Computed values

1. 51.5In₂O₃–28.8GeO₂–19.7ZnO glass (mol%): r2SCAN meta-GGA (remark: a learned potential made the glass) static dielectric constant 14.668
2. CsPrZnTe₃ [Cmcm]: r2SCAN+rVV10 heat of formation -1.31 eV/atom
3. Ta₂CoIrSn₂ [Pm]: r2SCAN meta-GGA energy above hull (E_hull) 21 meV atom⁻¹, E_coh 6.13 eV/atom, volumetric mass density 12.66 g/cc, formation energy E_f calculated with spin–orbit coupling (SOC) -0.415 eV/atom
4. Fe₅Zn₃ [Cmmm]: r2SCAN meta-GGA average Bader volume of Fe 12.2 Å³, average Bader volume of Zn 12.6 Å³
5. C₁₁H₁₅ClN₄O [P-1]: r2SCAN+rVV10 average electron effective mass 24.00 m_0
6. Mg₂AuAlSe₄ [I-42m], electron carriers: HSE06 + SOC S at carrier concentration 1e+18 cm⁻³ and T = 600 K -363 μV K⁻¹, S at carrier concentration 1e+19 cm⁻³ and T = 600 K -177 μV K⁻¹, S at carrier concentration 1e+20 cm⁻³ and T = 600 K -55 μV K⁻¹
7. Cu₂GeSe₃ [Cc], (010) surface plane, CuGeSe₂-terminated, with Cu₂Se₂ beneath: r2SCAN meta-GGA out-of-plane displacement of outer germanium atoms (positive away from the slab centre) -0.50 Å, out-of-plane displacement of outer selenium atoms (positive away from the slab centre) 0.21 Å, out-of-plane displacement of outer copper atoms (positive away from the slab centre) -0.59 Å
8. Sc6SiP2Se3 [C2/m]: r2SCAN meta-GGA intraband plasma frequency 3.94 eV, root mean square (RMS) electron velocity on the Fermi surface 5.96 ×10⁵ m/s, ρ·λ 19.8 ×10⁻¹⁶ Ω m², lowest plasma frequency ωp 3.34 eV, ħω_p (max) 4.26 eV, ρ0λ along the best axis 16.9 ×10⁻¹⁶ Ω m²